Calculated properties

Y$_2$InSe (Cmcm) | r2SCAN+rVV10 | unscreened plasma frequency 3.05 eV | RMS Fermi velocity 4.41 ×10⁵ m/s | electrical resistivity times electron MFP 25.0 ×10⁻¹⁶ Ω m² | minimum plasma energy ħω_p 2.48 eV | maximum plasma frequency 3.79 eV | figure of merit ρλ along the optimal transport axis 16.5 ×10⁻¹⁶ Ω m²
HfZr$_4$N$_5$ (R$\bar{3}$m) | DFT-r2SCAN | mass density 8.39 g/cm3 | formation energy with respect to competing phases 138 meV atom⁻¹ | atomization energy per atom 7.13 eV per atom | DOS(E$_F$) 0.23 per eV per atom